DFT results

Within PET-OMAD-S (machine-learned potential), Ga2SSe2 [Cm] is found to have a volume of the unit cell (Z = 2) of 233.3 Å³.
Within LDA, PbZnSe2 [P-6m2] is found to have a volume of the unit cell (8 atoms) of 232.7 Å³.
Within PET-OMAD-S (machine-learned potential), Ge2C [P-3m1] is found to have a volume of the unit cell (6 atoms) of 90.61 Å³ and a volume per atom of 15.10 Å³.
SrZrO3 [R-3c] was studied in r2SCAN-L, where its volume of the unit cell (hexagonal axes, 30 atoms) equals 420.0 Å³.
Within HSEsol, MgZnS2 [P-4m2] is found to have a volume of the unit cell of 83.32 Å³ and a number of formula units Z of 1.
VPt3 [Pm-3m] was studied in PET-OMat-S (machine-learned potential), where its volume of the unit cell equals 60.10 Å³ and its number of formula units Z equals 1.
Sr3(SO4)F4 [Pmma] was studied in HSE06, where its volume of the unit cell (24 atoms) equals 351.4 Å³.
CH3PbNO [Pnma] was studied in r2SCAN+rVV10, where its volume of the unit cell equals 383.9 Å³ and its number of formula units Z equals 4.
Hf2RuCu [P4/mmm] was studied in r²SCAN, where its volume of the unit cell (Z = 1) equals 67.28 Å³.
TiSn [P63mc] was studied in MACE-MPA-0 (machine-learned potential), where its volume of the unit cell (8 atoms) equals 192.6 Å³.
Within PBE, AgBaTeF [P4/nmm] is found to have a volume of the unit cell (Z = 2) of 204.2 Å³.
Cu5Ge [Cmmm] was studied in SevenNet-0 (machine-learned potential), where its volume of the unit cell equals 150.3 Å³ and its number of atoms in the cell equals 12.